Simulation summary

- Th2Ge [I4/mcm]: r²SCAN conventional cell volume 335.8 Å³, number of atoms in the cell 12, volume per atom 27.98 Å³
- SnMoSe4 [P2/m]: rev-vdW-DF2 conventional cell volume 140.9 Å³, number of formula units Z 1, volume per atom 23.48 Å³
- SrPbCr2O8 [I-4m2, No. 119]: LAK conventional cell volume (Z = 2) 379.1 Å³
- ordered Hg0.5Zn0.5Se [Pna21, No. 33]: r2SCAN+rVV10 conventional cell volume 407.2 Å³, number of atoms in the cell 16
- Ga9NAs8 [P31m, No. 157]: r2SCAN+rVV10 conventional cell volume (18 atoms) 377.7 Å³
- LaPtAs [I41md, No. 109]: rev-vdW-DF2 conventional cell volume 271.7 Å³, number of formula units Z 4
- molybdic anhydride [P2/c, No. 13]: r²SCAN conventional cell volume 216.6 Å³, number of formula units Z 4
- Sn2BiTeSe3 [C2, No. 5]: PBEsol conventional cell volume 823.0 Å³, number of atoms in the cell 28, volume per atom 29.39 Å³
- CdHgZn4O6 [P3m1, No. 156]: PBEsol conventional cell volume 159.9 Å³, number of formula units Z 1, volume per atom 13.32 Å³
- Tl3Sb2AsTe6 [C2/m]: SevenNet-l3i5 (machine-learned potential) conventional cell volume (24 atoms) 810.6 Å³
- Bi3PS2 [Immm, No. 71]: LDA conventional cell volume 290.2 Å³, number of atoms in the cell 12
- CeRh3 [Pm-3m, No. 221]: optB88-vdW conventional cell volume (4 atoms) 67.12 Å³